First-principles data

r2SCAN+D3(BJ) predicts that molybdenum replacing vanadium in V2AgNaO4F4 (#13) (on 1 of 8 sublattice sites) has a total spin moment ms of the cell of 1 Bohr magnetons and a maximum local spin moment of 0.749 Bohr magnetons.
rVV10 predicts that iron replacing molybdenum in TaMo2TiS8 (#187) (on 1 of 6 sublattice sites) (remark: doubtful) has a total spin moment ms of the cell of 0.983 Bohr magnetons.
rVV10 gives vanadium replacing gallium in GaS (#166) (on 1 of 14 sublattice sites) a total spin moment ms of the cell of 2 Bohr magnetons and a maximum local spin moment of 1.639 Bohr magnetons.
TASK gives a neutral francium vacancy in MnFrF3 (#221) (calculated in a cell of 30 atoms) (remark: doubtful) a total spin moment ms of the cell of 0.024 Bohr magnetons and a maximum local spin moment of 4.702 Bohr magnetons.
r2SCAN+rVV10 predicts that arsenic replacing selenium (next to 3 Cr and 1 Mn) in AlCr3Mn2Se8 (#166) (on 1 of 16 sublattice sites) has a total spin moment ms of the cell of 37 Bohr magnetons and a maximum local spin moment of 4.321 Bohr magnetons.
r2SCAN meta-GGA gives Co substituting for Fe in TaRuFeAl (F-43m) (1 in 8) a total spin moment ms of the cell of 1 Bohr magnetons and a maximum local spin moment of 1.102 Bohr magnetons.
PBEsol+SOC predicts that iron replacing aluminum in Al2ScN3 (#119) (on 1 of 10 sublattice sites) has a total spin moment ms of the cell of 4.997 Bohr magnetons, a maximum local spin moment of 3.584 Bohr magnetons and a magnitude of the largest atomic orbital magnetic moment of 0.022 Bohr magnetons.
GGA-PBEsol predicts that hafnium replacing magnesium in chalcopyrite MgSiP2 (on 1 of 10 sublattice sites) (remark: doubtful: two programs disagree under PBEsol) has a total spin moment ms of the cell of 1.63 Bohr magnetons and a maximum local spin moment of 0.575 Bohr magnetons.
SCAN+rVV10 gives Hg substituting for Ga (site 2 of 3) in In2Ga5Sb7 (I-4m2) (1 in 10) (remark: doubtful) a total spin moment ms of the cell of 0.346 Bohr magnetons and a maximum local spin moment of 0.031 Bohr magnetons.
HSE06+D3(BJ) gives gadolinium replacing hafnium in 1T-HfTe2 (on 1 of 9 sublattice sites) a total spin moment ms of the cell of 6.933 Bohr magnetons and a maximum local spin moment of 6.893 Bohr magnetons.
GGA-PBEsol gives sodium replacing silicon in Ni2SiO4 spinel (on 1 of 8 sublattice sites) a total spin moment ms of the cell of 29 Bohr magnetons and a maximum local spin moment of 1.571 Bohr magnetons.
r2SCAN meta-GGA gives Na substituting for Ca (site 3 of 3) in breyite (CaSiO3) (P-1) (1 in 6) a total spin moment ms of the cell of 1 Bohr magnetons and a maximum local spin moment of 0.405 Bohr magnetons.
r2SCAN meta-GGA gives silicon replacing boron in SrLiBO3 (#14) (on 1 of 4 sublattice sites) a total spin moment ms of the cell of 1 Bohr magnetons and a maximum local spin moment of 0.087 Bohr magnetons.
AM05 gives a neutral arsenic vacancy in ordered In0.25Ga0.75P0.75As0.25 (#38) (calculated in a cell of 32 atoms) (remark: doubtful: the moment doesn't fit the electron count, so bands are partly filled on this k-mesh) a total spin moment ms of the cell of 0.596 Bohr magnetons and a maximum local spin moment of 0.073 Bohr magnetons.
TASK gives a neutral cadmium vacancy (site 2 of 2) in ordered Cd0.5Zn0.5S (#25) (calculated in a cell of 24 atoms) (remark: doubtful: the moment doesn't fit the electron count, so bands are partly filled on this k-mesh) a total spin moment ms of the cell of 1.669 Bohr magnetons and a maximum local spin moment of 0.303 Bohr magnetons.
mTASK predicts that As substituting for S (site 1 of 3) in monoclinic Ga2S3 (Cc) (1 in 24) has a total spin moment ms of the cell of 1 Bohr magnetons and a maximum local spin moment of 0.437 Bohr magnetons.